{"formula": "orthorhombic ScLaO₃", "sg": "Pnma", "xc": "DFT (r2SCAN)", "main component V_zz of the EFG tensor at La [×10²¹ V/m²]": -12.8, "asymmetry parameter of the electric field gradient at La": 0.01, "abs(C_Q) for La [MHz]": 63.6, "La NQR frequency ν_NQR (highest line) [MHz]": 13.6, "main component V_zz of the EFG tensor at Sc [×10²¹ V/m²]": -0.69, "asymmetry parameter of the electric field gradient at Sc": 0.86}
{"formula": "KYS₂O₈", "sg": "R3̄", "xc": "DFT (r2SCAN)", "average atomic basin volume of potassium from Bader analysis [Å3]": 20.2, "average atomic basin volume of yttrium from Bader analysis [Å3]": 12.6, "average atomic basin volume of sulfur from Bader analysis [Å3]": 3.5, "average atomic basin volume of oxygen from Bader analysis [Å3]": 16.5}
{"formula": "Sn₂Rh₂Sc", "sg": "Pmmn", "xc": "DFT (r2SCAN)", "CIELAB lightness L*": 73, "a* value": 1, "CIELAB b*": 3, "CIELAB chroma C*": 3}
{"formula": "Sn₃GaSr₂", "sg": "Cm", "xc": "DFT (r2SCAN)", "unscreened plasma frequency [eV]": 2.79, "square root of the mean-square Fermi velocity [×10⁵ m/s]": 5.09, "product of resistivity and mean free path [×10⁻¹⁶ Ω m²]": 34.5, "minimum plasma frequency [eV]": 1.22, "plasma frequency along the direction where it is highest [eV]": 3.68, "ρλ along the most favorable axis [×10⁻¹⁶ Ω m²]": 20.7}